{"compound": "Pb2HfRuO6", "space_group": "Fm-3m, No. 225", "method": "GGA-PBE", "cell volume V [Å³]": 532.2, "number of atoms in the cell": 40}
{"compound": "Mg3La2Cu", "space_group": "Pmm2, No. 25", "method": "HSE06 hybrid DFT", "cell volume V [Å³]": 159.4, "number of atoms in the cell": 6}
{"compound": "Cu3ZnSn2O6", "space_group": "P4mm, No. 99", "method": "r2SCAN+rVV10", "cell volume V (Z = 1) [Å³]": 171.7}
{"compound": "Ta2SiC", "space_group": "P6_3/mmc, No. 194", "method": "r2SCAN meta-GGA", "cell volume V (Z = 2) [Å³]": 109.8}
{"compound": "Zr2AlC MAX phase", "method": "r2SCAN+rVV10", "cell volume V [Å³]": 138.2, "number of formula units Z": 2, "volume per atom [Å³]": 17.28}
{"compound": "Ho2CuGe4O12", "space_group": "P-1, No. 2", "method": "GGA-PBE", "cell volume V [Å³]": 258.8, "number of formula units Z": 1}
{"compound": "K2AgSnBr6", "space_group": "I4/m, No. 87", "method": "r2SCAN+rVV10", "cell volume V [Å³]": 634.8, "number of formula units Z": 2}
{"compound": "OsBrCl6", "space_group": "C2/c, No. 15", "method": "r2SCAN+rVV10", "cell volume V (Z = 4) [Å³]": 899.5, "volume per atom [Å³]": 28.11}
{"compound": "Ba2SnTiO6", "space_group": "Amm2, No. 38", "method": "GGA-PBE", "cell volume V (Z = 2) [Å³]": 281.0, "volume per atom [Å³]": 14.05}
{"compound": "Y2Pt10AlGa3", "space_group": "Amm2, No. 38", "method": "PET-OMAD-S (machine-learned potential)", "cell volume V [Å³]": 500.0, "number of atoms in the cell": 32}
{"compound": "CaScMg4Cu4", "space_group": "P-1, No. 2", "method": "HSE06 hybrid DFT", "cell volume V (Z = 1) [Å³]": 203.8}
{"compound": "wurtzite HgS", "space_group": "P6_3mc, No. 186", "method": "Stillinger-Weber (force field)", "cell volume V (4 atoms) [Å³]": 100.5}
{"compound": "Y4Rh4Si7", "space_group": "Pmma, No. 51", "method": "r2SCAN meta-GGA", "cell volume V [Å³]": 540.9, "number of formula units Z": 2}
{"compound": "Hf2NbTiO8", "space_group": "I-42m, No. 121", "method": "WC", "cell volume V [Å³]": 254.8, "number of atoms in the cell": 24}
{"compound": "Ba2VSe4", "space_group": "Pnma, No. 62", "method": "r2SCAN meta-GGA", "cell volume V (28 atoms) [Å³]": 852.0}
{"compound": "La8RhTi7Nb7MoO48", "space_group": "P1, No. 1", "method": "r2SCANh", "cell volume V [Å³]": 903.6, "number of atoms in the cell": 72}